Simulation summary

r2SCAN run on Zr2Cd3 (#139) finished: conventional cell volume (10 atoms) = 213.8 Å³
PBEsol run on IrAg2Ni (#139) finished: conventional cell volume (Z = 2) = 115.4 Å³
PBEsol run on InSi (#63) finished: cell volume V (Z = 4) = 168.2 Å³, volume per atom = 21.03 Å³
PBEsol run on Ba3Lu4O9 (#146) finished: unit cell volume (hexagonal axes, Z = 3) = 764.3 Å³, volume per atom = 15.92 Å³